First-principles data

[r2SCAN+U] monoclinic CdCrO(PO4) [C2/c]: density = 5.08 g/cm³, energy above competing phases = 36 meV/atom
[DFT (PBEsol)] InGa3As4 [Pmm2]: volume = 24.0 Å³ per atom
[r2SCAN+rVV10] orthorhombic Sn4Sb2AsSe [Fmm2]: states at Fermi level with spin-orbit coupling = 0.30 per eV per atom
[DFT (r2SCAN)] monoclinic K2ScSbTe3S [Pm], under uniaxial strain of +2.4% in the [001] direction: lowest optical phonon at the zone centre (negative if imaginary) = 50.33 cm⁻¹, mean electronic relative permittivity = 8.237, long-wavelength refractive index (mean over directions) = 2.870
[HSE06+D3] trigonal gallium aluminum nitride (GaAlN2) [P-3m1]: lattice constant a = 3.285 Å, lattice constant c = 8.875 Å, density = 4.994 g/cm³, mean distance to the nearest neighbour = 1.897 Å
[r2SCAN+U] cubic gadolinium nickel oxide (GdNi2O4) [Fd-3m]: interband ε2 (0.5 eV) = 12, interband ε2 (0.75 eV) = 8.4, interband ε2 (1 eV) = 4.2, interband ε2 (1.25 eV) = 0.07, interband ε2 (1.5 eV) = 0.92, interband ε2 (2 eV) = 6.1
[DFT (r2SCAN)] orthorhombic intermetallic CaLa2Mg2 [Cmcm]: magnetisation = 0.060 T, spin polarisation at Fermi level = -6 %
[hybrid DFT (HSE06)] BaPtZn [P63/mmc], (11-20) surface, 4.4 Å film (remark: doubtful): work function = 2.40 eV